First-principles data

Crystal	Symmetry	Theory	Shifted branch-point energy relative to the conduction band minimum [eV]
Zn3TeSe2	Cc	derived from HSE06 and from an estimate of the branch point (r2SCAN)	-0.935